{"compound": "(Lu0.75Bi0.25)2Ru2O7", "space_group": "Fd-3m, #227", "system": "randomly substituted solid solution", "method": "DFT-r2SCAN", "mean magnitude of ms(Ru) inside atomic spheres [μB]": 1.12}
{"compound": "Ti5Ge0.75Ga2.25", "space_group": "P63/mcm, #193", "system": "randomly substituted solid solution", "method": "DFT-r2SCAN", "mean magnitude of ms(Ti) inside atomic spheres [μB]": 0.19}
{"compound": "Fe0.5Mn0.5Pd", "space_group": "P4/mmm, #123", "system": "randomly substituted solid solution", "method": "DFT-r2SCAN", "mean magnitude of ms(Fe) inside atomic spheres [μB]": 3.30, "mean magnitude of ms(Mn) inside atomic spheres [μB]": 4.08, "mean magnitude of ms(Pd) inside atomic spheres [μB]": 0.36}
{"compound": "Nb0.25Cr0.75", "space_group": "Im-3m, #229", "system": "randomly substituted solid solution", "method": "DFT-r2SCAN", "mean magnitude of ms(Cr) inside atomic spheres [μB]": 2.46, "mean magnitude of ms(Nb) inside atomic spheres [μB]": 0.50}